Simulation summary

When grumiplucite (Bi₂HgS₄) (C2/m) is calculated with r²SCAN+rVV10, the net moment is 0.00 μB per formula unit. When Zr₃WS₈ (P312) is calculated with r²SCAN+rVV10, the total spin moment is 0.00 μB/formula unit. When Sc2HfFe6 (I41/amd) is calculated with r2SCAN meta-GGA, the magnetic moment per formula unit is 10.33 μB. When Sb2As2Se5I2 (P2) is calculated with r²SCAN+rVV10, the total spin moment is 0.00 μB/formula unit. We ran vdW-DF-cx on Ba2AuI2 (P-3m1) and found that its magnetic moment is 0.00 μB/formula unit. We ran vdW-DF-cx on TaBSe (R-3m) and found that its net moment is 0.00 μB/formula unit. When Sr₂MgMn₂P₂O₂ (P-3m1) is calculated with r2SCAN meta-GGA, the net magnetic moment is 0.00 μB/formula unit. When Ag2MgI4 (I-42m) is calculated with r2SCAN meta-GGA, the total spin moment is 0.00 μB/formula unit. When KRbMnF₅ (Pmmm) is calculated with HSE06 hybrid DFT (remark: another spin order may be lower), the magnetic moment is 4.0 μB/formula unit. We ran DFT-LDA on RbCuFeTe₂ (I-4m2) (remark: not the ground state) and found that its magnetic moment is 3.72 μB per formula unit. We ran DFT (PBEsol) on LaMnNbO₆ (P312) (remark: another spin order may be lower) and found that its magnetic moment is 3.00 μB/formula unit. When Ni₅MnO₄(BO₃)₂ (Pmc2₁) is calculated with r²SCAN+U (remark: the magnetic order is undecided), the magnetic moment per formula unit is 5.00 μB. We ran r²SCAN+rVV10 on NdBrF₂ (P2₁/m) (remark: 4f moments left out) and found that its total magnetic moment is 0.00 μB/formula unit. When inverse trirutile Cr₂MoO₆ is calculated with r2SCAN meta-GGA, the total spin moment is 0.00 μB per formula unit. We ran PBEsol+SOC on HfTaMn2 (P4/mmm) and found that its magnetic moment per formula unit is 0.43 μB. We ran r2SCAN meta-GGA on La₃U₂Pt₂In₄ (Pbam) (remark: the magnetic order is undecided) and found that its magnetic moment per formula unit is 0.00 μB. We ran r²SCAN+U on Zn₂V₃O₈ (P31c) (remark: the magnetic order is undecided) and found that its net moment is 3.00 μB/formula unit. We ran HSEsol on MgHgCd₂Se₄ (I-42m) and found that its magnetic moment is 0.00 μB per formula unit. When Cr₂OF₅ (C2) is calculated with PBE+U, the net moment is 5.00 μB per formula unit. When PdCoNi2 (F-43m) is calculated with r2SCAN meta-GGA (remark: another spin order may be lower), the magnetic moment is 3.63 μB per formula unit. We ran r²SCAN+U on SrVF₅ (P2₁/c) (remark: the magnetic order is undecided) and found that its net magnetic moment is 0.00 μB/formula unit. When matlockite-type dysprosium oxide chloride is calculated with r²SCAN+SOC (remark: other calculations of this phase find no net moment), the magnetic moment is 4.96 μB/formula unit. When BaThP₂ (R-3m) is calculated with HSE06 hybrid DFT, the total magnetic moment per formula unit is 0.00 μB. When Ca₁₀O(PO₄)₆ (P-6) is calculated with r2SCAN meta-GGA, the total magnetic moment is 0.00 μB/formula unit.